Computed values

We ran OFR2 on Ru$_{Cu}$ (site 2 of 3) in Cu$_{2}$C$_{3}$S$_{3}$ (P$\bar{1}$, triclinic) (25% Ru) and found that its near-Fermi-level density of states (DOS, window half-width ≈ 0.4 eV) is 0.308 states/eV per atom.